Computed values

Compound  Symmetry  Case  Method  Remark  Result
SrV2O5  P21/m  -  vdW-DF  -  maximum spin magnetic moment on a single atom 0.924 μB
SrMgAgZn  R3m  -  DFT-r2SCAN  -  plasma frequency ω_p 5.54 eV; square root of the mean-square Fermi velocity 7.65 ×10⁵ m/s; figure of merit ρ_0λ 13.5 ×10⁻¹⁶ Ω m²; minimum unscreened plasma frequency 4.34 eV; maximum plasma frequency 6.05 eV; product of bulk resistivity and mean free path (ρ_0λ) along the optimal axis 11.9 ×10⁻¹⁶ Ω m²
MgZnSi2N4  P2_1  temperature: 300, grain: 20  DFT-r2SCAN  -  c-axis lattice thermal conductivity at 300 K from the Boltzmann transport equation with r2SCAN 36.02 W/m-K
Ba2In  I4/mmm  -  DFT-r2SCAN  -  magnetic moment 0.00 Bohr magnetons per atom
PbFCl-type praseodymium oxychloride  P4/nmm  -  DFT-r2SCAN  -  F_vib(50 K) 44 meV per atom; F_vib(100 K) 41 meV per atom; F_vib(200 K) 26 meV per atom; F_vib(298 K) 1 meV per atom; F_vib(600 K) -114 meV per atom; F_vib(1000 K) -325 meV per atom
PrAsS  Pnma  -  DFT-r2SCAN  -  magnitude of the S quadrupole coupling constant 4.02 MHz; highest S NQR frequency 2.04 MHz
EuAt2  P-3m1  -  r²SCAN+rVV10  -  CBM effective mass 0.70 mₑ
Ga5Al7  C2/m  (100) surface, 6.6 Å film  OFR2  -  workfunction 4.29 eV
Sr3MgGa  Cmcm  -  DFT-r2SCAN  -  spectral reflectance R(λ) at 450 nm 58 %; spectral reflectance R(λ) at 550 nm 53 %; spectral reflectance R(λ) at 633 nm 63 %; spectral reflectance R(λ) at 650 nm 65 %
PF4  P1  lattice fixed to that of AsF4  r²SCAN+D3(BJ)  doubtful  directional harmonic mean hole mass ⟨1/m_h*⟩⁻¹ 6.046 mₑ
Zn2TeSe  I-42d  -  PBEsol, with the gap widened to HSE06's  -  ε_∞ (scissor-corrected to the HSE06 gap) 6.9; static dielectric constant with the band gap corrected to the HSE06 value 10.1
Ti2FeAl2  I41/amd  -  r²SCAN with spin–orbit coupling  -  orbital moment of Ti for c-axis magnetisation -0.004 μB; m_orb(Ti) for M ∥ a -0.004 μB
CsBr(110) deposited on cubic ZrO2(110)  -  -  r²SCAN+rVV10 with HSE06 band edges  -  valence-band edge of CsBr above that of ZrO2 -0.560 eV; conduction-band edge of CsBr above that of ZrO2 0.0111 eV
La8GaBi5  I-4  -  r²SCAN+rVV10  -  density of electronic states at ε_F 0.73 per eV per atom
MgMoN2  P63/mmc  +2% uniaxial strain along [0001]  AM05  -  lowest zone-center optical phonon frequency (negative if imaginary) 115.7 1/cm; average ε_∞ 11.22; zero-frequency electronic refractive index (directional average) 3.349
alumina  Pna2_1  point defect Be_Al, on the 4a site, fractional coordinates 0.18, 0.35, 0.2  r²SCAN with HSE06 band edges  further charges may be stable  number of unpaired electrons (q = 0) 1; number of unpaired electrons (q = -1) 0.00
BaSrSbF  P4/nmm  -  r²SCAN+D4  -  CBM effective mass 1.10 mₑ
melt-quenched amorphous Si0.52Sr0.17Al0.16Y0.15O1.505N0.113  -  -  DFT-r2SCAN  a learned potential made the glass  low-frequency dielectric constant 8.612
WCo5Al4  P4/mmm  -  DFT-r2SCAN  -  Bader volume averaged over W sites 14.8 Å^3; Bader volume averaged over Co sites 16.6 Å^3; Bader volume averaged over Al sites 5.0 Å^3
AuIn2  Fm-3m  +1.6% axial strain along [111] at fixed cross-section  PBEsol+SOC  -  mean density of states in a window of roughly ±0.2 eV centred on E_F 0.351 states/eV per atom; ⟨v_F⟩ 10.80 10⁵ m/s; strain-induced change in total energy 1.543 meV per atom; axial stress under uniaxial loading (tensile positive) 1.550 GPa
CH5N5O  Fdd2  -  r²SCAN+rVV10 shifted to the HSE06 gap  -  direct-transition absorption onset at α = 1 × 10⁴ cm⁻¹ 5.16 eV; calculated absorption onset energy minus bandgap 0.00 eV; direct-transition absorption onset at α = 10 × 10⁴ cm⁻¹ 5.24 eV; α_dir(589 nm) 0.00 per μm; ideal solar cell efficiency for a 0.5 μm thick absorber with direct absorption only 0.0 %
Sc6BC  P2/c  SL with (m, n) = (2, 2)  DFT-PBEsol  -  enthalpy of formation -0.12 eV/atom
In2GaTe2Se  P-3m1  -  DFT-r2SCAN  -  calculated energy gap 0.00 eV
cadmium bromide  -  freestanding sheet, bilayer, parallel stacking, Br over Br  rev-vdW-DF2  -  binding energy per unit area between the two layers 0.120 J m⁻²
C14H16Ag2F6N6O8S2  C2/m  (001) surface, ending in O over 2 H  r²SCAN+rVV10  -  specific surface energy 0.21 J m⁻²
GaTi4Se8  F-43m  -  DFT-HSE06  -  calculated energy gap 0.87 eV
δ′-niobium nitride  P6_3/mmc  under +3.38% shear between [0001] and [1-100]  DFT-PBEsol  -  mean density of states in a window of roughly ±0.2 eV centred on E_F 0.210 states/eV per atom; ⟨v_F⟩ 4.686 10⁵ m/s; strain-induced change in total energy 7.876 meV per atom; σ_shear 7.143 GPa
PtPd3  I4/mmm  -  DFT-PBEsol  -  mean atomic volume 14.6 A^3/atom
Hf2AlN MAX phase  -  -  DFT-r2SCAN  -  plasma frequency ω_p 4.37 eV; square root of the mean-square Fermi velocity 5.90 ×10⁵ m/s; figure of merit ρ_0λ 15.7 ×10⁻¹⁶ Ω m²; minimum unscreened plasma frequency 3.63 eV; maximum plasma frequency 4.69 eV; product of bulk resistivity and mean free path (ρ_0λ) along the optimal axis 14.4 ×10⁻¹⁶ Ω m²
amorphous As22Te66Se12  -  -  r²SCAN+rVV10  a learned potential made the glass; this method failed its lab check; its conductivities tend to be low  harmonic (Allen-Feldman) thermal conductivity at 600 K 0.139 W/m-K
Be2Si3CN4  Cmc2_1  -  DFT-HSE06  -  calculated minimum direct band gap 5.20 eV; mass density 3.26 g/cm^3; E_hull (compound itself excluded from the hull) 37 meV per atom
NaSm3GeS7  P6_3  -  DFT-r2SCAN  signs depend on the cell's orientation  lattice-mediated part of the Pockels coefficient r13 1.73 pm/V; lattice-mediated part of the Pockels coefficient r33 -1.06 pm/V; lattice-mediated part of the Pockels coefficient r41 -0.14 pm/V; lattice-mediated part of the Pockels coefficient r51 0.24 pm/V